At the AFQMC on cohesion (with the RPA's size correction) level, AgAsTeO6 (P312) shows an AFQMC cohesive energy of 3.77 eV atom⁻¹ and a relative correlation contribution to the cohesive energy of 63 %. According to AFQMC on cohesion (with the RPA's size correction), chalcopyrite-type LiPN2 has an AFQMC cohesive energy of 4.64 eV atom⁻¹ and a relative correlation contribution to the cohesive energy of 45 %. According to AFQMC on cohesion (with the RPA's size correction), Mg(BH4)2 (P42nm) has an AFQMC cohesive energy of 3.17 eV atom⁻¹ and a relative correlation contribution to the cohesive energy of 22 %.